Computed values

Within r2SCAN+rVV10, ZrPtSe2Te2 (P-3m1) is found to have a conventional cell volume of 152.3 Å³ and a number of formula units Z of 1.
Within r2SCAN, monoclinic AlGaHgSe2Te2 (C2, monoclinic) is found to have a conventional cell volume of 414.3 Å³ and a number of formula units Z of 2.
trigonal N3RuTaV (P3, trigonal) was studied in r2SCAN, where its conventional cell volume equals 125.1 Å³ and its number of formula units Z equals 2.
Within r2SCAN, Lu4CoB13 (P4/mnc) is found to have a conventional cell volume (36 atoms) of 347.8 Å³.
Within PBEsol, triclinic In2S5Te (P1, triclinic) is found to have a conventional cell volume of 220.9 Å³ and a number of atoms in the cell of 8.
Within MACE-MPA-0 (machine-learned potential), Fe6Co2N (I4/mmm) is found to have a conventional cell volume (18 atoms) of 198.2 Å³.
rhombohedral AlF3H3K2Li (R3m, rhombohedral) was studied in r2SCAN, where its conventional cell volume (hexagonal axes, 30 atoms) equals 359.4 Å³.
Within PBEsol, orthorhombic AlBIr2 (Cmcm, orthorhombic) is found to have a conventional cell volume of 193.9 Å³ and a number of formula units Z of 4.
CrMo3O12 (Pm) was studied in LDA+U, where its conventional cell volume equals 184.9 Å³, its number of formula units Z equals 1 and its volume per atom equals 11.56 Å³.
monoclinic N2Y (C2/c, monoclinic) was studied in HISS+SOC (remark: doubtful: it relaxed to a cell whose proportions differ from the given one's by over 8%), where its conventional cell volume equals 153.6 Å³, its number of atoms in the cell equals 12 and its volume per atom equals 12.80 Å³.
monoclinic Ag2AuZn2 (C2/m, monoclinic) was studied in r2SCAN, where its conventional cell volume equals 320.0 Å³, its number of formula units Z equals 4 and its volume per atom equals 16.00 Å³.
Within HSE06+D3, SbH4Br (P4/nmm) is found to have a conventional cell volume (12 atoms) of 184.1 Å³ and a volume per atom of 15.34 Å³.
Within r2SCAN, monoclinic Cl2I2La3O12Y (P2, monoclinic) is found to have a conventional cell volume (Z = 1) of 319.0 Å³.
Within r2SCAN+rVV10, orthorhombic indium(III) antimonide (Pmma, orthorhombic) is found to have a conventional cell volume of 283.9 Å³ and a number of atoms in the cell of 8.
Within r2SCAN, orthorhombic Ag6Ca5In (Immm, orthorhombic) is found to have a conventional cell volume (Z = 2) of 574.8 Å³.
Li3VO4 (I-42m) was studied in LDA+U, where its conventional cell volume (16 atoms) equals 159.3 Å³ and its volume per atom equals 9.959 Å³.
monoclinic CuLi5Zn (C2, monoclinic) was studied in vdW-DF-C09, where its conventional cell volume (Z = 2) equals 207.3 Å³ and its volume per atom equals 14.81 Å³.
Ca16Bi31AsO64 (Cm) was studied in r2SCAN+rVV10, where its conventional cell volume equals 3783 Å³ and its number of formula units Z equals 2.
Within r2SCAN+rVV10, Bi6WO12 (R-3) is found to have a conventional cell volume (hexagonal axes) of 866.4 Å³ and a number of atoms in the cell of 57.
monoclinic Cl2CsLiO8 (C2, monoclinic) was studied in HSE06, where its conventional cell volume equals 426.2 Å³ and its number of atoms in the cell equals 24.
orthorhombic GaInTe2 (I222, orthorhombic) was studied in PBE, where its conventional cell volume equals 499.3 Å³ and its number of formula units Z equals 4.
Within r2SCAN+U, triclinic Cu3O19Ta7 (P-1, triclinic) is found to have a conventional cell volume of 343.1 Å³ and a number of formula units Z of 1.
Within PBEsol, hcp cobalt (P63/mmc, hexagonal) is found to have a conventional cell volume (2 atoms) of 20.67 Å³.
trigonal N3VZr2 (P-3m1, trigonal) was studied in PET-OMat-S (machine-learned potential), where its conventional cell volume (Z = 1) equals 66.44 Å³ and its volume per atom equals 11.07 Å³.
Within MACE-MPA-0 (machine-learned potential), SrHfO3 (R-3c) is found to have a conventional cell volume (hexagonal axes) of 418.6 Å³ and a number of atoms in the cell of 30.
Within r2SCAN, tetragonal Au3Cs (I4122, tetragonal) is found to have a conventional cell volume (Z = 4) of 630.4 Å³ and a volume per atom of 39.40 Å³.
Cd2SnS2Se (P3m1) was studied in HSEsol, where its conventional cell volume equals 130.6 Å³ and its number of formula units Z equals 1.
hexagonal Be2C2W (P63/mmc, hexagonal) was studied in r2SCAN, where its conventional cell volume equals 80.70 Å³ and its number of formula units Z equals 2.
Within PBEsol, orthorhombic Au2In (Cmc21, orthorhombic) is found to have a conventional cell volume (Z = 4) of 233.8 Å³ and a volume per atom of 19.48 Å³.
Within r2SCAN+rVV10, orthorhombic lanthanum aluminum oxide (Imma, orthorhombic) is found to have a conventional cell volume (Z = 4) of 216.0 Å³.
Within r2SCAN, Ni2AgCuAl6 (P3m1) is found to have a conventional cell volume (10 atoms) of 147.3 Å³.
Within PBE, monoclinic Al5Zn2 (C2/m, monoclinic) is found to have a conventional cell volume of 226.5 Å³ and a number of atoms in the cell of 14.